Calculated properties

At the r2SCAN+U shifted to the HSE06 gap level, PbCdCoO4 in Imma shows a calculated onset–gap separation (E_onset − E_gap) of 0.56 eV, a photon energy hν at the 10 per micron onset of direct absorption of 2.62 eV, a coefficient of direct absorption for 589 nm light of 2.1 per μm and a theoretical maximum power conversion efficiency of a 0.5 μm thick solar cell from direct absorption of 16.4 %.
According to r2SCAN shifted to the HSE06 gap, orthorhombic PtU₂S₄ in Fdd2 has a calculated onset–gap separation (E_onset − E_gap) of 0.03 eV, a photon energy hν at the 10 per micron onset of direct absorption of 1.70 eV, a coefficient of direct absorption for 589 nm light of 29 per μm and a theoretical maximum power conversion efficiency of a 0.5 μm thick solar cell from direct absorption of 31.3 %.
According to r2SCAN shifted to the HSE06 gap, chalcopyrite GaAlAs₂ in I4̄2d has a calculated onset–gap separation (E_onset − E_gap) of 0.06 eV, a photon energy hν at the 10 per micron onset of direct absorption of 2.99 eV, a coefficient of direct absorption for 589 nm light of 0.55 per μm and a theoretical maximum power conversion efficiency of a 0.5 μm thick solar cell from direct absorption of 18.7 %.
According to r2SCAN+rVV10 shifted to the HSE06 gap, triclinic CuVP₂S₆ in P1 has a calculated onset–gap separation (E_onset − E_gap) of 0.14 eV, a photon energy hν at the 10 per micron onset of direct absorption of 2.33 eV, a coefficient of direct absorption for 589 nm light of 4.5 per μm and a theoretical maximum power conversion efficiency of a 0.5 μm thick solar cell from direct absorption of 20.0 %.